{"compound": "C12H8O4Pb", "space_group": "C2/c", "method": "r²SCAN+rVV10", "Pb 6s electron count per atom (filled states)": 1.9, "normalized first moment of the occupied Pb 6s projected density of states about the VBM [eV]": -5.37, "Pb 6p electron count per atom (filled states)": 0.9, "normalized first moment of the occupied Pb 6p projected density of states about the VBM [eV]": -2.89, "H 1s electron count per atom (filled states)": 0.7, "normalized first moment of the occupied H 1s projected density of states about the VBM [eV]": -5.64}
{"compound": "LuCoIr2B2", "space_group": "Cmmm", "method": "r²SCAN", "Lu 5d electron count per atom (filled states)": 2.2, "band center ε_5d − EF of occupied Lu states [eV]": -3.41, "Lu 4f electron count per atom (filled states)": 14, "band center ε_4f − EF of occupied Lu states [eV]": -4.73, "Co 3d electron count per atom (filled states)": 7.9, "band center ε_3d − EF of occupied Co states [eV]": -2.03}